- CsNpSnSe3 in P2_1/m, 119Sn Mössbauer spectroscopy: r2SCAN+rVV10 isomer shift against CaSnO3 or SnO2 (Sn) 2.86 mm/s, quadrupole splitting (Sn) 0.95 mm/s, field gradient Vzz (Sn) -11.4 ×10²¹ V/m², field gradient's asymmetry (Sn) 0.18
- Mn2Pd8Sn in C2/m, 119Sn Mössbauer spectrum: r2SCAN meta-GGA isomer shift against CaSnO3 or SnO2 (Sn) 1.49 mm/s, quadrupole splitting (Sn) 0.48 mm/s, field gradient Vzz (Sn) -5.56 ×10²¹ V/m², field gradient's asymmetry (Sn) 0.45
- Cu2NiSnS4 in P1, 119Sn Mössbauer spectroscopy: r2SCAN meta-GGA isomer shift against CaSnO3 or SnO2 (Sn) 1.69 mm/s, quadrupole splitting (Sn) -0.10 mm/s, field gradient Vzz (Sn) 1.01 ×10²¹ V/m², field gradient's asymmetry (Sn) 0.94
- RbNaSnF6 in P-31c, 119Sn Mössbauer spectroscopy: r2SCAN meta-GGA isomer shift against CaSnO3 or SnO2 (Sn) -0.26 mm/s, quadrupole splitting (Sn) -0.14 mm/s, field gradient Vzz (Sn) 1.66 ×10²¹ V/m², field gradient's asymmetry (Sn) 0.00
- Mg5In8Sn in I-4, 119Sn Mössbauer spectroscopy: r2SCAN meta-GGA isomer shift against CaSnO3 or SnO2 (Sn) 2.91 mm/s, quadrupole splitting (Sn) 0.10 mm/s, field gradient Vzz (Sn) -1.26 ×10²¹ V/m², field gradient's asymmetry (Sn) 0.00
- SnP4O11 in P21/c, 119Sn Mössbauer spectrum: r2SCAN meta-GGA isomer shift against CaSnO3 or SnO2 (Sn) 4.55 mm/s, quadrupole splitting (Sn) -0.68 mm/s, field gradient Vzz (Sn) 7.54 ×10²¹ V/m², field gradient's asymmetry (Sn) 0.71
- Sr3Sn2O7 in Cmcm, 119Sn Mössbauer spectroscopy: r2SCAN meta-GGA isomer shift against CaSnO3 or SnO2 (Sn) 0.07 mm/s, quadrupole splitting (Sn) 0.39 mm/s, field gradient Vzz (Sn) -4.56 ×10²¹ V/m², field gradient's asymmetry (Sn) 0.35
- Y3RhPt2Ga2Sn in Amm2, 119Sn Mössbauer spectrum: r2SCAN meta-GGA isomer shift against CaSnO3 or SnO2 (Sn) 1.73 mm/s, quadrupole splitting (Sn) 0.54 mm/s, field gradient Vzz (Sn) -6.47 ×10²¹ V/m², field gradient's asymmetry (Sn) 0.10
- chalcopyrite ZnSnN2 in I-42d, 119Sn Mössbauer spectrum: r2SCAN meta-GGA isomer shift against CaSnO3 or SnO2 (Sn) 1.00 mm/s, quadrupole splitting (Sn) 0.15 mm/s, field gradient Vzz (Sn) -1.87 ×10²¹ V/m², field gradient's asymmetry (Sn) 0.00
- La5SnBi2 in Pbam, 119Sn Mössbauer spectroscopy: r2SCAN+rVV10 isomer shift against CaSnO3 or SnO2 (Sn) 2.05 mm/s, quadrupole splitting (Sn) -0.93 mm/s, field gradient Vzz (Sn) 10.9 ×10²¹ V/m², field gradient's asymmetry (Sn) 0.44
- Cs3Sn2Br4Cl3 in Immm, 119Sn Mössbauer spectroscopy: r2SCAN+rVV10 isomer shift against CaSnO3 or SnO2 (Sn) 4.14 mm/s, quadrupole splitting (Sn) -0.16 mm/s, field gradient Vzz (Sn) 1.75 ×10²¹ V/m², field gradient's asymmetry (Sn) 0.75
- Pt9Zn2Sn in P4/mmm, 119Sn Mössbauer spectrum: r2SCAN meta-GGA isomer shift against CaSnO3 or SnO2 (Sn) 1.46 mm/s, quadrupole splitting (Sn) -0.19 mm/s, field gradient Vzz (Sn) 2.32 ×10²¹ V/m², field gradient's asymmetry (Sn) 0.00
- RbSn2(AsO4)3 in R-3c, 119Sn Mössbauer spectroscopy: r2SCAN meta-GGA isomer shift against CaSnO3 or SnO2 (Sn) -0.22 mm/s, quadrupole splitting (Sn) 0.11 mm/s, field gradient Vzz (Sn) -1.35 ×10²¹ V/m², field gradient's asymmetry (Sn) 0.00
- Ti4Zn3Sn in Pmma, 119Sn Mössbauer spectrum: r2SCAN meta-GGA isomer shift against CaSnO3 or SnO2 (Sn) 1.61 mm/s, quadrupole splitting (Sn) 1.15 mm/s, field gradient Vzz (Sn) -13.4 ×10²¹ V/m², field gradient's asymmetry (Sn) 0.43
- Ti5Sn in Cmmm, 119Sn Mössbauer spectroscopy: r2SCAN meta-GGA isomer shift against CaSnO3 or SnO2 (Sn) 1.54 mm/s, quadrupole splitting (Sn) -0.25 mm/s, field gradient Vzz (Sn) 3.04 ×10²¹ V/m², field gradient's asymmetry (Sn) 0.02
- TiV5Sn2 in P-4m2, 119Sn Mössbauer spectrum: r2SCAN meta-GGA isomer shift against CaSnO3 or SnO2 (Sn) 1.45 mm/s, quadrupole splitting (Sn) 0.27 mm/s, field gradient Vzz (Sn) -2.97 ×10²¹ V/m², field gradient's asymmetry (Sn) 0.73
- Sr2Pd4SnBi3 in P-4m2, 119Sn Mössbauer spectroscopy: r2SCAN+rVV10 isomer shift against CaSnO3 or SnO2 (Sn) 2.05 mm/s, quadrupole splitting (Sn) 1.02 mm/s, field gradient Vzz (Sn) -12.3 ×10²¹ V/m², field gradient's asymmetry (Sn) 0.00
- Mn3SnCl8 in R-3m, 119Sn Mössbauer spectroscopy: r2SCAN+rVV10 isomer shift against CaSnO3 or SnO2 (Sn) 4.43 mm/s, quadrupole splitting (Sn) -0.33 mm/s, field gradient Vzz (Sn) 3.93 ×10²¹ V/m², field gradient's asymmetry (Sn) 0.00
- ScTi2Sn in Cmcm, 119Sn Mössbauer spectroscopy: r2SCAN meta-GGA isomer shift against CaSnO3 or SnO2 (Sn) 1.74 mm/s, quadrupole splitting (Sn) -0.08 mm/s, field gradient Vzz (Sn) 0.90 ×10²¹ V/m², field gradient's asymmetry (Sn) 0.76
- ordered ZnSn0.5Si0.5N2 in I-4, 119Sn Mössbauer spectroscopy: r2SCAN meta-GGA isomer shift against CaSnO3 or SnO2 (Sn) 0.94 mm/s, quadrupole splitting (Sn) 0.35 mm/s, field gradient Vzz (Sn) -4.25 ×10²¹ V/m², field gradient's asymmetry (Sn) 0.00
- Cs3Np3SnS8 in R-3m, 119Sn Mössbauer spectroscopy: r2SCAN+rVV10 isomer shift against CaSnO3 or SnO2 (Sn) 2.55 mm/s, quadrupole splitting (Sn) 0.02 mm/s
- LaRuSn in C2/m, 119Sn Mössbauer spectrum: r2SCAN meta-GGA isomer shift against CaSnO3 or SnO2 (Sn) 1.82 mm/s, quadrupole splitting (Sn) 1.66 mm/s, field gradient Vzz (Sn) -18.0 ×10²¹ V/m², field gradient's asymmetry (Sn) 0.85
- Sr5Sn2Sb6 in Pbam, 119Sn Mössbauer spectrum: r2SCAN+rVV10 isomer shift against CaSnO3 or SnO2 (Sn) 1.93 mm/s, quadrupole splitting (Sn) 0.27 mm/s, field gradient Vzz (Sn) -3.12 ×10²¹ V/m², field gradient's asymmetry (Sn) 0.47
- Pd4Pt2Sn in C2/m, 119Sn Mössbauer spectrum: r2SCAN meta-GGA isomer shift against CaSnO3 or SnO2 (Sn) 1.36 mm/s, quadrupole splitting (Sn) 0.17 mm/s, field gradient Vzz (Sn) -1.98 ×10²¹ V/m², field gradient's asymmetry (Sn) 0.30
- Y3Ir2PtIn2Sn in Amm2, 119Sn Mössbauer spectrum: r2SCAN meta-GGA isomer shift against CaSnO3 or SnO2 (Sn) 1.66 mm/s, quadrupole splitting (Sn) 0.66 mm/s, field gradient Vzz (Sn) -7.33 ×10²¹ V/m², field gradient's asymmetry (Sn) 0.72
- Sr2SnO4 in Pbam, 119Sn Mössbauer spectroscopy: r2SCAN meta-GGA isomer shift against CaSnO3 or SnO2 (Sn) 0.32 mm/s, quadrupole splitting (Sn) 1.42 mm/s, field gradient Vzz (Sn) -15.9 ×10²¹ V/m², field gradient's asymmetry (Sn) 0.68
- BaSnTe3 in C2/m, 119Sn Mössbauer spectroscopy: r2SCAN+rVV10 isomer shift against CaSnO3 or SnO2 (Sn) 1.92 mm/s, quadrupole splitting (Sn) 0.75 mm/s, field gradient Vzz (Sn) -7.94 ×10²¹ V/m², field gradient's asymmetry (Sn) 0.96
- K2SnO2 in P2_12_12_1, 119Sn Mössbauer spectroscopy: r2SCAN meta-GGA isomer shift against CaSnO3 or SnO2 (Sn) 1.90 mm/s, quadrupole splitting (Sn) 2.05 mm/s, field gradient Vzz (Sn) -24.0 ×10²¹ V/m², field gradient's asymmetry (Sn) 0.43
- LaRh3SnB in Cmcm, 119Sn Mössbauer spectroscopy: r2SCAN meta-GGA isomer shift against CaSnO3 or SnO2 (Sn) 1.77 mm/s, quadrupole splitting (Sn) 1.42 mm/s, field gradient Vzz (Sn) -17.2 ×10²¹ V/m², field gradient's asymmetry (Sn) 0.08
- GaSn2 in R-3m, 119Sn Mössbauer spectroscopy: r2SCAN meta-GGA isomer shift against CaSnO3 or SnO2 (Sn) 2.47 mm/s, quadrupole splitting (Sn) 0.65 mm/s, field gradient Vzz (Sn) -7.83 ×10²¹ V/m², field gradient's asymmetry (Sn) 0.02
- AgSn in P6_3/mmc, 119Sn Mössbauer spectroscopy: r2SCAN meta-GGA isomer shift against CaSnO3 or SnO2 (Sn) 2.44 mm/s, quadrupole splitting (Sn) -0.37 mm/s, field gradient Vzz (Sn) 4.45 ×10²¹ V/m², field gradient's asymmetry (Sn) 0.00
- ordered Sn0.5Ge0.5S in Pmm2, 119Sn Mössbauer spectroscopy: r2SCAN meta-GGA isomer shift against CaSnO3 or SnO2 (Sn) 3.72 mm/s, quadrupole splitting (Sn) -0.48 mm/s, field gradient Vzz (Sn) 5.52 ×10²¹ V/m², field gradient's asymmetry (Sn) 0.50